Computed values

With r²SCAN, we obtain for the calcium yttrium sulfide CaY2S3 (P-3m1) a smallest principal value of ħω_p of 1.76 eV, a flat-surface absorptance averaged over the solar spectrum of 39 % and a daylight transmittance at a film thickness of 200 nm of 0.0 %. Calculations on PdSeCl (P42/mmc) (wavelength: 633, thickness: 10) with r2SCAN+rVV10 yield a smallest principal value of ħω_p of 0.98 eV, a width of the transparency window above the lowest plasmon of 0.00 eV, a reflectance R at λ = 633 nm of 56 %, a plasmonic quality factor −ε1/ε2 at 633 nm of 0.00, a L* of 79 and a colour coordinate a* of 0.00. Calculations on GeP (Fm-3m) (wavelength: 800, thickness: 10) with GGA-PBEsol yield a smallest principal value of ħω_p of 10.19 eV, a reflectance R at λ = 800 nm of 77 %, a plasmonic quality factor −ε1/ε2 at 800 nm of 0.15, a L* of 91, a colour coordinate a* of 4 and a color coordinate b* of 1. With GGA-PBEsol, we obtain for calcium subnitride (R-3m) (wavelength: 1550, thickness: 10) a smallest principal value of ħω_p of 0.95 eV, an intermediate-to-maximum principal plasma frequency ratio of 1, a width of the transparency window above the lowest plasmon of 0.30 eV, a reflectance R at λ = 1550 nm of 66 %, a plasmonic quality factor −ε1/ε2 at 1550 nm of 3.43 and a L* of 56. With GGA-PBEsol, we obtain for the Ca-Mg-Zn compound Ca2Mg2Zn (I4/mmm) (wavelength: 250, thickness: 10) a smallest principal value of ħω_p of 5.02 eV, an intermediate-to-maximum principal plasma frequency ratio of 1, a reflectance R at λ = 250 nm of 56 %, a plasmonic quality factor −ε1/ε2 at 250 nm of 1.22, a L* of 91 and a colour coordinate a* of 0.00. With GGA-PBE, we obtain for PdPo2 (P-3m1) (wavelength: 633, thickness: 10) a smallest principal value of ħω_p of 5.06 eV, a reflectance R at λ = 633 nm of 81 %, a plasmonic quality factor −ε1/ε2 at 633 nm of 1.51, a L* of 91, a colour coordinate a* of 0.00 and a color coordinate b* of 5. With r²SCAN, we obtain for AcTeSe (P4/nmm) (wavelength: 1064, thickness: 10) a smallest principal value of ħω_p of 0.65 eV, an intermediate-to-maximum principal plasma frequency ratio of 1, a width of the transparency window above the lowest plasmon of 0.56 eV, a reflectance R at λ = 1064 nm of 71 %, a plasmonic quality factor −ε1/ε2 at 1064 nm of 6.45 and a L* of 61. Calculations on half-Heusler MgAuSn (wavelength: 633, thickness: 10) with GGA-PBEsol yield a smallest principal value of ħω_p of 6.63 eV, an intermediate-to-maximum principal plasma frequency ratio of 1, a width of the spectral range with hyperbolic behavior of 0.00 eV and a variation of reflectance R with polarisation at 633 nm of 0 points. With r²SCAN, we obtain for W2ReOs4BeB2 (P4/mbm) (wavelength: 633, thickness: 10) a smallest principal value of ħω_p of 2.00 eV, an intermediate-to-maximum principal plasma frequency ratio of 0.33, a reflectance R at λ = 633 nm of 54 %, a plasmonic quality factor −ε1/ε2 at 633 nm of 0.00, a L* of 78 and a colour coordinate a* of 0.00. Calculations on Y2Zn2In (P4/mbm) (wavelength: 300, thickness: 10) with GGA-PBE yield a smallest principal value of ħω_p of 3.19 eV, a reflectance R at λ = 300 nm of 46 %, a plasmonic quality factor −ε1/ε2 at 300 nm of 0.23, a L* of 77, a colour coordinate a* of 1 and a color coordinate b* of 2. With r2SCAN+rVV10, we obtain for calcium acetylide (Immm) a smallest principal value of ħω_p of 2.26 eV, a flat-surface absorptance averaged over the solar spectrum of 63 %, a plasmonic quality factor −ε1/ε2 at 633 nm of 0.00, a reflectance R at λ = 633 nm of 27 % and a variation of reflectance R with polarisation at 633 nm of 8 points. With GGA-PBEsol, we obtain for Nb3GeC (Cmcm) (wavelength: 633, thickness: 10) a smallest principal value of ħω_p of 2.82 eV, a reflectance R at λ = 633 nm of 57 %, a plasmonic quality factor −ε1/ε2 at 633 nm of 0.00, a L* of 79, a colour coordinate a* of 1 and a color coordinate b* of 4. With GGA-PBEsol, we obtain for KRh2P2 (I4/mmm) (wavelength: 633, thickness: 10) a smallest principal value of ħω_p of 1.34 eV, a reflectance R at λ = 633 nm of 34 %, a plasmonic quality factor −ε1/ε2 at 633 nm of 0.00, a L* of 68, a colour coordinate a* of -3 and a color coordinate b* of -7. Calculations on half-Heusler MgPtSb (F-43m) with r²SCAN yield a smallest principal value of ħω_p of 6.26 eV, a flat-surface absorptance averaged over the solar spectrum of 40 %, a plasmonic quality factor −ε1/ε2 at 633 nm of 1.02, a reflectance R at λ = 633 nm of 54 %, a daylight transmittance at a film thickness of 10 nm of 73 % and a variation of reflectance R with polarisation at 633 nm of 0 points. Calculations on HgNb3S6 (P-6m2) (wavelength: 555, thickness: 200) with r²SCAN yield a smallest principal value of ħω_p of 0.55 eV, an intermediate-to-maximum principal plasma frequency ratio of 0.90, a reflectance R at λ = 555 nm of 27 %, a plasmonic quality factor −ε1/ε2 at 555 nm of 0.00, a L* of 60 and a colour coordinate a* of 8. Calculations on KCu8Se8 (I4/mmm) with r2SCAN+rVV10 yield a smallest principal value of ħω_p of 1.37 eV, a flat-surface absorptance averaged over the solar spectrum of 45 %, a plasmonic quality factor −ε1/ε2 at 633 nm of 1.20, a reflectance R at λ = 633 nm of 49 %, a daylight transmittance at a film thickness of 10 nm of 85 % and a variation of reflectance R with polarisation at 633 nm of 36 points. With r²SCAN, we obtain for the Na-Sr-Hg compound Na2Sr2Hg (I4/mmm) a smallest principal value of ħω_p of 3.32 eV, a flat-surface absorptance averaged over the solar spectrum of 25 %, a plasmonic quality factor −ε1/ε2 at 633 nm of 2.34, a reflectance R at λ = 633 nm of 79 %, a daylight transmittance at a film thickness of 10 nm of 65 % and a variation of reflectance R with polarisation at 633 nm of 2 points. Calculations on lutetium monotelluride (P-6m2) with r2SCAN+rVV10 yield a smallest principal value of ħω_p of 2.83 eV, a flat-surface absorptance averaged over the solar spectrum of 65 %, a plasmonic quality factor −ε1/ε2 at 633 nm of 0.00, a reflectance R at λ = 633 nm of 35 %, a daylight transmittance at a film thickness of 10 nm of 42 % and a variation of reflectance R with polarisation at 633 nm of 1 points. Calculations on the Cs-Na-Bi compound CsNa4Bi4 (P4/mmm) with r2SCAN+rVV10 yield a smallest principal value of ħω_p of 1.84 eV, a flat-surface absorptance averaged over the solar spectrum of 28 %, a plasmonic quality factor −ε1/ε2 at 555 nm of 1.74, a reflectance R at λ = 555 nm of 74 % and a variation of reflectance R with polarisation at 555 nm of 59 points. With GGA-PBEsol, we obtain for the Mg-Ga-Al compound Mg2Ga2Al (P4/mbm) (wavelength: 250, thickness: 10) a smallest principal value of ħω_p of 7.57 eV, an intermediate-to-maximum principal plasma frequency ratio of 0.95, a reflectance R at λ = 250 nm of 83 %, a plasmonic quality factor −ε1/ε2 at 250 nm of 3.10, a L* of 92 and a colour coordinate a* of -3. Calculations on the rubidium gold carbide RbAuC4 (P6/mmm) with r2SCAN+rVV10 yield a smallest principal value of ħω_p of 0.45 eV, a flat-surface absorptance averaged over the solar spectrum of 65 %, a plasmonic quality factor −ε1/ε2 at 1064 nm of 3.85, a reflectance R at λ = 1064 nm of 62 %, a daylight transmittance at a film thickness of 10 nm of 66 % and a variation of reflectance R with polarisation at 1064 nm of 81 points. Calculations on CaCuSb2 (P4/nmm) with r2SCAN+rVV10 yield a smallest principal value of ħω_p of 2.67 eV, a flat-surface absorptance averaged over the solar spectrum of 37 %, a plasmonic quality factor −ε1/ε2 at 633 nm of 0.86, a reflectance R at λ = 633 nm of 61 %, a daylight transmittance at a film thickness of 10 nm of 62 % and a variation of reflectance R with polarisation at 633 nm of 42 points. With r²SCAN, we obtain for Li3Ge (Fm-3m) a smallest principal value of ħω_p of 5.97 eV, a flat-surface absorptance averaged over the solar spectrum of 30 %, a plasmonic quality factor −ε1/ε2 at 250 nm of 0.62, a reflectance R at λ = 250 nm of 50 % and a daylight transmittance at a film thickness of 10 nm of 90 %. With r2SCAN+rVV10, we obtain for the lithium scandium selenide LiSc4Se5 (I4/m) a smallest principal value of ħω_p of 3.42 eV, a flat-surface absorptance averaged over the solar spectrum of 53 %, a plasmonic quality factor −ε1/ε2 at 633 nm of 0.00, a reflectance R at λ = 633 nm of 17 %, a daylight transmittance at a film thickness of 200 nm of 16 % and a variation of reflectance R with polarisation at 633 nm of 4 points.